[r2SCAN] SiO2 (Ia-3d): conventional cell volume (144 atoms) = 2479 Å³, volume per atom = 17.22 Å³
[PBE+D3(BJ)] VSnS₄ (P2/m): conventional cell volume (6 atoms) = 116.9 Å³
[r²SCAN+rVV10] MoSn₃Se₈ (P3m1): conventional cell volume (Z = 1) = 300.5 Å³
[r2SCAN] Zr₄PtGa₁₂ (Im3̄m): conventional cell volume (34 atoms) = 576.6 Å³
[r2SCAN] WC-type RuB: conventional cell volume = 20.10 Å³, number of formula units Z = 1
[SevenNet-0 (machine-learned potential)] Au₅SnSb (P4/mmm): conventional cell volume (7 atoms) = 149.9 Å³, volume per atom = 21.41 Å³
[r²SCAN+rVV10] Ti2N2ICl (Pmma): conventional cell volume = 264.7 Å³, number of formula units Z = 2
[r2SCAN] LuCuZnSe₃ (R3m): conventional cell volume (hexagonal axes) = 404.3 Å³, number of atoms in the cell = 18
[HSE12s] ScAgAlSn (Pmmm): conventional cell volume (4 atoms) = 78.49 Å³
[r2SCAN] TaO (I4̄m2) (remark: doubtful): conventional cell volume = 50.46 Å³, number of formula units Z = 2
[PBEsol] Sr₄OSe₃ (Pmmm): conventional cell volume (Z = 1) = 213.0 Å³
[r²SCAN+rVV10] CrVTe₄ (Pmn2₁): conventional cell volume = 306.8 Å³, number of formula units Z = 2